formula  space group  functional  result
BaNd2Mo4O16  C2/c  r²SCAN  DOS effective mass m$_{d}$* of the conduction band 15 m₀; effective DOS N$_{c}$ (T = 300 K) 1.5e+21 per cm³; spacing of the two lowest CBs 0.00 eV; valence-band hole effective mass 6.0 m₀; m$_{h}$* (DOS) 7.3 m₀; effective density of states for holes at T = 300 K 4.9e+20 per cm³
magnesium silicon arsenide (001)/silicon (100), fit 3  -  r2SCAN+rVV10  work of separation 1.91 J/m2; shortest interatomic distance across the interface 2.39 Å; potential energy step across the interfacial dipole layer 0.11 eV